First-principles data

Compound, Symmetry, Method, Total spin moment [μB/formula unit]
Th21As4O36, "P-6, hexagonal", r2SCAN meta-GGA, 0.00
half-Heusler RhScTe, -, DFT (PBE), 0.00
Ir4ScGd, "F-43m, cubic", r2SCAN meta-GGA, 7.09
Sr(N3)2, C2/m, r2SCAN meta-GGA, 0.00